| Crystal | Symmetry | Method | Result |
|---|---|---|---|
| Dy2O2Se | P-3m1 | HSEsol | unit cell volume 84.34 Å³; number of atoms in the cell 5 |
| In2SbBi | P-4m2 | PBEsol | unit cell volume 145.0 Å³; number of formula units Z 1 |
| ZrSr2GeO6 | No. 148 | r²SCAN | unit cell volume (hexagonal axes) 372.6 Å³; number of formula units Z 3; volume per atom 12.42 Å³ |
| TaHf2C | No. 5 | r²SCAN | unit cell volume 2706 Å³; number of atoms in the cell 160; volume per atom 16.91 Å³ |
| PtMgAs | No. 216 | r²SCAN | unit cell volume (12 atoms) 222.5 Å³; volume per atom 18.54 Å³ |
| Pb3BaSe4 | No. 221 | PBEsol | unit cell volume (Z = 1) 241.6 Å³; volume per atom 30.20 Å³ |
| RuCo2Si6 | P-3m1 | PBE | unit cell volume (9 atoms) 122.1 Å³; volume per atom 13.57 Å³ |
| MoRb2H4Br2 | No. 139 | BEEF-vdW | unit cell volume 442.8 Å³; number of atoms in the cell 18 |
| CaZr5O11 | Cmcm | r²SCAN | unit cell volume 988.7 Å³; number of formula units Z 4 |
| MgPbAsO4F | No. 15 | SevenNet-l3i5 (machine-learned potential) | unit cell volume 445.0 Å³; number of atoms in the cell 32; volume per atom 13.91 Å³ |
| Cd3Be3Se2Te4 | No. 156 | r²SCAN | unit cell volume 321.5 Å³; number of atoms in the cell 12 |
| SnAg2BaTe4 | No. 23 | HISS | unit cell volume 556.5 Å³; number of atoms in the cell 16; volume per atom 34.78 Å³ |
| ferroelectric lithium metaniobate | No. 161 | r²SCAN | unit cell volume (hexagonal axes, 30 atoms) 317.4 Å³ |
| ZnCdO2 | No. 115 | PBE | unit cell volume 58.25 Å³; number of formula units Z 1 |
| CsHoZnTe3 | Cmcm | PBE | unit cell volume 897.6 Å³; number of atoms in the cell 24; volume per atom 37.40 Å³ |
| In20Nb7Zr | No. 63 | r²SCAN | unit cell volume 2452 Å³; number of formula units Z 4; volume per atom 21.89 Å³ |
| BaSrAs | R-3m | vdW-DF-cx | unit cell volume (hexagonal axes) 832.9 Å³; number of formula units Z 6 |
| Mo3TiN4 | No. 164 | PBE | unit cell volume 79.80 Å³; number of atoms in the cell 8 |
| Al2TiYO6 | No. 121 | PBE | unit cell volume (Z = 2) 196.2 Å³; volume per atom 9.809 Å³ |
| Sn3Cd3Ni2PtAg | No. 6 | r²SCAN | unit cell volume (10 atoms) 192.5 Å³ |
| ordered Ba0.75Sr0.25PtTe | No. 12 | PBEsol | unit cell volume (24 atoms) 660.8 Å³ |
| Al2YBP4 | No. 44 | r²SCAN | unit cell volume (Z = 2) 324.3 Å³; volume per atom 20.27 Å³ |
| SnCaNa2Br6 | No. 146 | r²SCAN+SOC | unit cell volume (hexagonal axes) 956.0 Å³; number of formula units Z 3 |
| Ba6RhIr | C2/m | r²SCAN+rVV10 | unit cell volume 748.6 Å³; number of atoms in the cell 16 |